In5As3S3 [Cm, no. 8] was studied in r²SCAN+rVV10, where its G-modulus equals 20 GPa and its Young modulus equals 51 GPa. Within r2SCAN, the sodium cadmium iridium oxide Na3Cd2IrO6 [C2/m, no. 12] is found to have a G-modulus of 46.7 GPa, a Young modulus of 120 GPa, a Poisson's ratio of 0.28, a D_calc of 6.53 g/cm^3, a B of 90.3 GPa and a universal elastic anisotropy index of 0.29. Within r2SCAN, the barium zinc oxide Ba3ZnO4 [R-3c, no. 167] is found to have a G-modulus of 33.9 GPa, a Young modulus of 88.8 GPa, a Poisson's ratio of 0.31, a D_calc of 6.03 g/cm^3, a B of 76.4 GPa and a universal elastic anisotropy index of 0.46. EuCdPb intermetallic [P63mc, no. 186] was studied in r2SCAN, where its G-modulus equals 27.8 GPa, its Young modulus equals 68.1 GPa, its Poisson's ratio equals 0.23, its D_calc equals 8.99 g/cm^3, its B equals 40.1 GPa and its universal elastic anisotropy index equals 0.31.